Task: estimate the r2SCAN result for orthorhombic Cr<sub>6</sub>YSi<sub>6</sub> in Amm2.
Answer: field gradient Vzz (Y) 1.61 ×10²¹ V/m² and field gradient's asymmetry (Y) 0.39

Task: estimate the r2SCAN result for orthorhombic CuTi<sub>4</sub>N<sub>2</sub> in Cmcm.
Answer: field gradient Vzz (Cu) -3.62 ×10²¹ V/m², field gradient's asymmetry (Cu) 0.68, quadrupole coupling size (Cu) 19.2 MHz, highest NQR line (Cu) 10.3 MHz, field gradient Vzz (N) -0.22 ×10²¹ V/m² and field gradient's asymmetry (N) 0.44

Q: What does r2SCAN+rVV10 give for monoclinic ZrRbS<sub>2</sub>F in P2<sub>1</sub>/m?
A: The field gradient Vzz (Rb) is -2.82 ×10²¹ V/m², the field gradient's asymmetry (Rb) is 0.24, the quadrupole coupling size (Rb) is 9.10 MHz, the highest NQR line (Rb) is 4.59 MHz, the field gradient Vzz (Zr) is -5.08 ×10²¹ V/m² and the field gradient's asymmetry (Zr) is 0.24.

Task: estimate the r2SCAN result for orthorhombic Rh<sub>5</sub>NiTi<sub>2</sub> in Pbam.
Answer: field gradient Vzz (Ti) -0.29 ×10²¹ V/m², field gradient's asymmetry (Ti) 0.43, quadrupole coupling size (Ti) 1.74 MHz, highest NQR line (Ti) 0.366 MHz, field gradient Vzz (Ni) 0.59 ×10²¹ V/m² and field gradient's asymmetry (Ni) 0.84